Simulation summary

| formula | symmetry | method | result |
|---|---|---|---|
| Mg3Cu2 | R-3 | r2SCAN | energy above the hull (EAH) 93 meV per atom; cohesive energy 2.59 eV per atom; density of states at the Fermi level 0.33 per eV per atom; bare electronic specific heat coefficient γ 3.90 mJ/(mol K²); D_calc 3.81 g/cm³ |
| PdZr2S4 | Fd-3m | r2SCAN | energy above the hull (EAH) 49 meV per atom; cohesive energy 5.40 eV per atom; density of states at the Fermi level 0.13 per eV per atom; bare electronic specific heat coefficient γ 2.17 mJ/(mol K²); D_calc 4.73 g/cm³ |
| La7PS5 | Cmcm | r²SCAN+rVV10 | energy above the hull (EAH) 64 meV per atom; cohesive energy 5.87 eV per atom; density of states at the Fermi level 0.48 per eV per atom; bare electronic specific heat coefficient γ 14.7 mJ/(mol K²); D_calc 5.68 g/cm³ |
| Ce2Pt9Al16 | Immm | r2SCAN | energy above the hull (EAH) 3 meV per atom; cohesive energy 5.38 eV per atom; density of states at the Fermi level 0.35 per eV per atom; bare electronic specific heat coefficient γ 22.7 mJ/(mol K²); D_calc 9.05 g/cm³; DFT+SOC formation energy -1.052 eV per atom |